Simulation summary

Ba2CaAu3Bi4 (space group No. 115) | r²SCAN+rVV10 | λ at the reflectance dip 560 nm | reflectance at the dip 43 %
holmium dihydride (HoH2) (space group No. 225) | DFT (r2SCAN) | λ at the reflectance dip 670 nm | reflectance at the dip 1 %
Ti6MnGe2 (space group P-62m) | DFT (r2SCAN) | λ at the reflectance dip 450 nm | reflectance at the dip 47 %
Ag3Ga (space group Imm2) | DFT (r2SCAN) | λ at the reflectance dip 570 nm | reflectance at the dip 74 %